[RPBE] tetragonal calcium titanate perovskite: unit cell volume (Z = 4) = 235.5 Å³
[MACE-MPA-0 (machine-learned potential)] HfCuIr2Co2Al2 (#115): unit cell volume (8 atoms) = 110.0 Å³, volume per atom = 13.75 Å³
[SevenNet-0 (machine-learned potential)] Y2Re4SiGeC2 (#38): unit cell volume = 319.5 Å³, number of formula units Z = 2
[r²SCAN] NaCuTa2N4 (#164): unit cell volume = 96.96 Å³, number of formula units Z = 1
[r²SCAN+rVV10] AuGeAs2Te5 (P2/m): unit cell volume (Z = 2) = 521.8 Å³, volume per atom = 28.99 Å³
[r²SCAN+rVV10] Ba6PoSe5 (C2/m): unit cell volume (Z = 2) = 902.4 Å³, volume per atom = 37.60 Å³
[PBE+U] GdOs2C2 (Fddd): unit cell volume (40 atoms) = 565.2 Å³
[GGA-PBEsol] Ruddlesden-Popper barium orthoplumbate (#139): unit cell volume = 244.6 Å³, number of atoms in the cell = 14